formula  space group  method  result
CdZn3Mg6O10  Pm, #6  SevenNet-0 (machine-learned potential)  cell volume 204.7 Å³; number of atoms in the cell 20; volume per atom 10.23 Å³
Cu4NbMg  F-43m, #216  PBEsol  cell volume (Z = 4) 325.5 Å³
CuPd2Pt3  P-3m1, #164  PET-OMAD-S (machine-learned potential)  conventional cell volume (Z = 1) 85.71 Å³
Ni3Ru3Ge2Si2  Cm, #8  r2SCAN+rVV10  unit-cell volume 271.9 Å³; number of atoms in the cell 20
Bi2Se3  P31c  PBEsol  conventional cell volume (20 atoms) 572.1 Å³
Bi2Se  P-3m1, #164  rVV10  volume of the conventional unit cell (Z = 4) 389.6 Å³
Sb2MnFeO6  R3, #146  SevenNet-l3i5 (machine-learned potential)  unit cell volume (hexagonal axes) 396.8 Å³; number of atoms in the cell 30
B2 thallium(I) bromide  -  LDA  cell volume V 56.35 Å³; number of formula units Z 1
Al3In3P5Sb  P3m1, #156  GFN1-xTB (tight binding)  cell volume V (Z = 1) 290.8 Å³
PdGeS3  C2/m, #12  HSE06  unit cell volume 530.2 Å³; number of formula units Z 4
WC-type NbN  P-6m2  PBEsol  cell volume V 21.31 Å³; number of formula units Z 1; volume per atom 10.65 Å³
sphalerite zinc telluride  -  PBE  cell volume 235.9 Å³; number of atoms in the cell 8